First-principles data

La3O4(NO3) [Cmmm] | r2SCAN meta-GGA | cell volume V 1461 Å³ | number of formula units Z 8 | volume per atom 16.60 Å³
orthorhombic Al3Ga2P2As3 [Imm2] | PET-OMat-S+D3(BJ) (machine-learned potential) | unit cell volume 434.8 Å³ | number of atoms in the cell 20
orthorhombic Co5PrP3 [Pnma] | r2SCAN meta-GGA | unit cell volume (Z = 4) 453.2 Å³
LiNbO3-type magnesium titanate [R3c] | r2SCAN meta-GGA | conventional cell volume (hexagonal axes, Z = 6) 305.7 Å³
LaPt2B2C [I4/mmm] | DFT (PBEsol) | unit cell volume 158.7 Å³ | number of atoms in the cell 12
AlGa2NO7 [Cm] | r2SCAN meta-GGA | unit-cell volume (Z = 2) 242.3 Å³ | volume per atom 11.01 Å³
hexagonal V6BaO11 [P6_3/mmc] | r²SCAN+D4 | conventional cell volume (36 atoms) 383.0 Å³
NaCl-type lithium bromide | SevenNet-l3i5 (machine-learned potential) | unit cell volume 167.8 Å³ | number of atoms in the cell 8